Zn2V2O7 in P-1, (001) surface, ending in 2 O over Zn; r²SCAN; surface formation energy: 0.53 J m⁻²
InSn₃Sb in Imma, (103) surface plane; r2SCAN+rVV10; surface formation energy: 0.62 J m⁻²
FeCoB₈ in Pmn2₁, (101) surface plane; r²SCAN; surface formation energy: 1.75 J m⁻²
NbRhGe in Pnma, (210) surface; r2SCAN+rVV10; surface formation energy: 2.31 J m⁻²
SrRuO₄ in I4₁/a, (101) surface plane, top layer O, then O, Ru and O; r²SCAN; surface formation energy: 0.70 J m⁻²
V3AuC2 in P63/mmc, (0001) surface; r²SCAN; surface formation energy: 1.63 J m⁻²
LiMg₂Pd in Fm3̄m, (331) surface plane; r²SCAN; surface formation energy: 1.00 J m⁻²
Sc4HfNi5 in P4/mmm, (101) surface, 9.2 Å film; HSE06 (remark: doubtful: it includes the strain energy of another functional's geometry); surface formation energy: 1.84 J m⁻²
Lu₅Pd₂Cu₂ in I4/mmm, (112) surface plane; r²SCAN; surface formation energy: 1.27 J m⁻²
C40 niobium digermanide, (112̄1) surface plane, top layer NbGe₂, then NbGe₂ and NbGe₂; r²SCAN; surface formation energy: 1.49 J m⁻²
MnCo in Pm3̄m, (100) surface plane; r²SCAN; surface formation energy: 2.32 J m⁻²
Mg₂NiSi in P6₃/mmc, (101̄0) surface plane, 7.1 Å film; GGA-PBEsol; surface formation energy: 1.52 J m⁻²
V₈MoTc₂ in C2/m, (401̄) surface plane; r²SCAN; surface formation energy: 3.21 J m⁻²
(As₂)(S₆)₂(As₄O₆)₂ in R3̄m, (101̄4) surface plane; r2SCAN+rVV10; surface formation energy: 0.15 J m⁻²
UPd₂Al₃ in P6/mmm, (112̄1) surface plane; r²SCAN; surface formation energy: 1.67 J m⁻²
CdHg₄ZnS₆ in Cm, (010) surface plane, 12.2 Å film; r²SCAN; surface formation energy: 0.25 J m⁻²